Calculated properties

When Sr3Zn8Al3 in Immm is calculated with r2SCAN meta-GGA, the E_hull is 58 meV per atom, the atomization energy per atom is 2.23 eV atom⁻¹, the D(E_F) is 0.43 per eV per atom, the bare Sommerfeld coefficient is 14.3 mJ/(mol K²) and the density is 5.09 g/cm^3.

We ran r2SCAN meta-GGA on the lanthanum gold aluminum germanide La2Au4AlGe3 in No. 115 and found that its E_hull is 8 meV per atom, its atomization energy per atom is 4.39 eV atom⁻¹, its D(E_F) is 0.33 per eV per atom, its bare Sommerfeld coefficient is 7.8 mJ/(mol K²), its density is 10.43 g/cm^3 and its formation energy E_f calculated with spin–orbit coupling (SOC) is -0.731 eV atom⁻¹.

We ran r2SCAN meta-GGA on Mn13Ge2 in P-1 and found that its E_hull is 51 meV per atom, its atomization energy per atom is 3.35 eV atom⁻¹, its D(E_F) is 0.52 per eV per atom, its bare Sommerfeld coefficient is 18.6 mJ/(mol K²) and its density is 6.43 g/cm^3.

When VMnGe in P-62m is calculated with r2SCAN meta-GGA, the E_hull is 29 meV per atom, the atomization energy per atom is 4.20 eV atom⁻¹, the D(E_F) is 0.46 per eV per atom, the bare Sommerfeld coefficient is 3.24 mJ/(mol K²) and the density is 6.95 g/cm^3.

When the strontium gold vanadium telluride SrAuVTe3 in No. 11 is calculated with r2SCAN+rVV10, the E_hull is 119 meV per atom, the atomization energy per atom is 3.87 eV atom⁻¹, the D(E_F) is 0.58 per eV per atom, the bare Sommerfeld coefficient is 8.16 mJ/(mol K²), the density is 7.31 g/cm^3 and the formation energy E_f calculated with spin–orbit coupling (SOC) is -0.830 eV atom⁻¹.

We ran r2SCAN meta-GGA on the V-Fe-Ru compound V3FeRu4 in No. 166 and found that its E_hull is 0.0 meV per atom, its atomization energy per atom is 5.76 eV atom⁻¹, its D(E_F) is 0.75 per eV per atom, its bare Sommerfeld coefficient is 14.16 mJ/(mol K²) and its density is 9.56 g/cm^3.

We ran r2SCAN meta-GGA on Mg2Rh3In3 in Immm and found that its E_hull is 98 meV per atom, its atomization energy per atom is 3.80 eV atom⁻¹, its D(E_F) is 0.32 per eV per atom, its bare Sommerfeld coefficient is 6.08 mJ/(mol K²) and its density is 8.55 g/cm^3.

When Pd4Cu2Zn3 in P-3m1 is calculated with r2SCAN meta-GGA, the E_hull is 78 meV per atom, the atomization energy per atom is 3.55 eV atom⁻¹, the D(E_F) is 0.25 per eV per atom, the bare Sommerfeld coefficient is 5.40 mJ/(mol K²) and the density is 10.18 g/cm^3.